Calculated properties

Crystal & Space group & Case & Theory & Remark & Result & measured \\
\hline
Ag1 Ba3 F48 P8 & No. 22 & - & DFT-r2SCAN & - & V/N 15.5 Å3/atom & - \\
ordered BaPdSi₀.₅Ge₂.₅ & No. 38 & - & DFT-HSE06 & - & V/N 21.3 Å3/atom & - \\
zinc-blende ZnS & No. 216 & Al-H pair (Al_Zn–Hᵢ) & DFT-r2SCAN & - & metastable (+2/+1) double donor level above the valence band 1.56 eV; metastable (+1/0) donor level above the valence band 0.22 eV & - \\
LaYZn2Ge2 & P63/mmc & - & DFT-r2SCAN & - & magnitude of the Ge quadrupole coupling constant 16.9 MHz; Ge NQR frequency ν_NQR (highest line) 2.82 MHz & - \\
Sc8Ge3BiTe4 & R-3m & - & DFT-r2SCAN & - & CIE L* 69; CIELAB red-green coordinate a* 6; color parameter b* 1; CIELAB chroma C* 6 & - \\
Al6 Cu6 Zr1 & No. 71 & - & DFT-r2SCAN & metallic, and in good metals electrons carry most of the heat & Pugh's ratio B/G 1.57; vl 6.56 km/s; transverse sound velocity 3.85 km/s; Debye velocity 4.27 km/s; TD 530 K; minimum lattice thermal conductivity 1.4 W/(m·K) & - \\
Hf1 Mg1 N2 & No. 141 & free carriers (electrons) & r2SCAN + SOC & - & maximum S²σ/τ at room temperature 3.4 ×10¹⁰ W/(m K² s); maximum S²σ/τ at 600 K 9.3 ×10¹⁰ W/(m K² s); maximum S²σ/τ at 900 K 17 ×10¹⁰ W/(m K² s) & - \\
BaTa2O6 & P-31m & - & DFT-r2SCAN & - & rms displacement of Ba along c at 298 K 0.088 Å; square root of the mean-square displacement (MSD) of Ba along an axis normal to c at 298 K 0.121 Å; rms displacement of Ta along c at 298 K 0.115 Å; square root of the mean-square displacement (MSD) of Ta along an axis normal to c at 298 K 0.072 Å; rms displacement of O along c at 298 K 0.106 Å; square root of the mean-square displacement (MSD) of O along an axis normal to c at 298 K 0.101 Å & - \\
Ag2 Au3 Zn2 & No. 12 & Mg incorporated on the Zn sublattice (MgZn), on 1 of 8 sublattice sites & PET-MAD-S 1.6 (machine-learned potential) & - & energy of substitution -0.76 eV & - \\
V2Si & I4/mcm & - & MACE-MPA-0 (machine-learned potential) & - & frequency of the lowest Γ-point optical mode (negative values denote imaginary frequencies) 102.1 1/cm & - \\
SrGeO₃/LaAlO₃ heterojunction on SrGeO₃(001) & - & - & a dielectric-dependent hybrid + SOC & this method failed a lab check: barrier for electrons & conduction band offset Ec(LaAlO₃) − Ec(SrGeO₃) 3.127 eV & - \\
Ca1 Cu1 S2 Sc1 Se1 & No. 63 & - & DFT-r2SCAN & elastically unstable & density ρ 4.00 g/cc & - \\
hexagonal C(0001) grown on SnO₂(100) & - & - & r2SCAN+rVV10 & - & minimum distance across the interface d_min 3.00 Å; interface dipole (ID) -2.01 eV & - \\
ordered Ga₀.₇₅Al₀.₂₅P₀.₂₅As₀.₇₅ & No. 38 & (001) biaxial strain, ε = -0.75% & DFT-HSE06 & - & a-axis lattice constant 3.951 Å; unit-cell parameter b 7.901 Å; lattice parameter c 11.33 Å; density ρ 4.620 g/cc; mean distance to the closest neighbouring atom 2.409 Å; shortest Ga nearest-neighbour distance 2.386 Å & - \\
Cd6 F1 N1 Si1 Sn1 & No. 216 & - & HISS & without LO-TO splitting & highest optical phonon frequency at Γ 373 1/cm & - \\
K2CeMgSe4 & P2/m & - & r2SCAN+rVV10 & - & Vzz at the Ce nucleus -6.02 ×10²¹ V/m²; cerium electric field gradient (EFG) asymmetry parameter 0.99; Vzz at the Mg nucleus -0.28 ×10²¹ V/m²; magnesium electric field gradient (EFG) asymmetry parameter 0.54; magnitude of the Mg quadrupole coupling constant 1.34 MHz; Mg NQR frequency ν_NQR (highest line) 0.383 MHz & - \\
Ba3In2As4 & C2/c & - & r2SCAN+rVV10 & - & specific heat capacity at constant volume cV (T = 298 K) 0.231 J/g·K & - \\
Au1 Bi3 Ni1 & No. 11 & - & r2SCAN+rVV10 & - & elastic constant C44 13.2 GPa; elastic constant C55 17.8 GPa; elastic constant C66 23.8 GPa; elastic constant C15 -1.0 GPa; elastic constant C25 1.0 GPa; elastic constant C35 -0.7 GPa & - \\
Au1 Ba1 In3 & No. 107 & (110) biaxial strain, ε = -1% & DFT-HSE06 & - & V/N 27.7 Å3/atom & - \\
Ag1 Br6 K1 & No. 2 & - & DFT-HSE06 & - & calculated electronic band gap 2.03 eV & - \\
Ca2 O4 Pb1 & No. 55 & - & r2SCAN shifted to the HSE06 gap & - & refractive index n along [100] at λ = 589 nm 2.09; refractive index along the b axis at 589 nm 2.14; refractive index at 589 nm for light polarized along c 2.11 & - \\
α-Hg₂MoO₄ & - & T = 300 K & r2SCAN+rVV10 & - & median free path ℓ of the phonons that carry heat 24 nm; median group velocity of heat-carrying phonons 1.8 km/s; median τ of heat-carrying phonons 15 ps & - \\
C₄H₆O₆ & No. 2 & - & r2SCAN+rVV10 & - & me* (4° from [011]) 0.85 m_e; electron effective mass along a direction 6° from [100] 8.3 m_e; me* (25° from [01−1]) 29 m_e & - \\
Rh4AlSi3 & R3 & - & DFT-r2SCAN & - & incompressibility 217 GPa & - \\
Na3 Si1 Te3 & No. 14 & - & r2SCAN+rVV10 & - & E_hull 4 meV per atom; cohesion energy 3.05 eV/atom; density ρ 3.75 g/cc; formation energy with SOC -0.800 eV/atom & density = 3.7 g/cm³ (K6Sn2Te6 type, direct density measurement) \\
TiBiS2 & P-6m2 & - & LDA (VWN) & - & mean density of states in a window of roughly ±0.2 eV centred on EF 0.790 states/eV per atom; ⟨vF⟩ 3.567 10⁵ m/s; largest local spin magnetic moment μ_spin 0.001 μ_B & - \\
silicon aluminum oxynitride glass (Si₀.₇₈Al₀.₂₂O₀.₄₂N₀.₉₈) & - & - & r2SCAN+rVV10 & a learned potential made the glass & density ρ 2.889 g/cc; Young's modulus E 193.031 GPa; average cation coordination number 3.996; bond length averaged over all bonds 1.742 Å; formation energy per atom -1.624 eV/atom & - \\
Mg1 O7 P2 Sr1 & No. 14 & - & DFT-r2SCAN & - & high-frequency relative permittivity 2.57; vibrational part of the static dielectric constant 4.44; n 1.60; linear birefringence 0.008; sub-gap reflectivity R 0.054; αel 11.5 Å³ per formula unit & - \\
Mn1 Se6 Sn5 & No. 12 & - & r2SCAN+rVV10 & - & magnetization M 0.00 μB per atom & - \\
Ba1 Bi2 Ca5 O6 Si1 Sr1 & No. 63 & - & DFT-r2SCAN & - & Wulff shape elongation 1.09; Wadell sphericity of the Wulff polyhedron 0.79; energy of formation of a 5 nm nanocrystal -2.491 eV/atom & - \\
SrCaTeSe & R3m & - & r2SCAN and r2SCAN+rVV10 & - & maximum Pockels coefficient r_max 0.41 pm/V; max. electro-optic FOM (n³r) 4.98 pm/V; largest n³r divided by the dielectric constant along the field 0.46 pm/V & - \\
Mg4Bi6O13 & Amm2 & - & DFT-r2SCAN & - & calculated minimum direct band gap 2.725 eV & - \\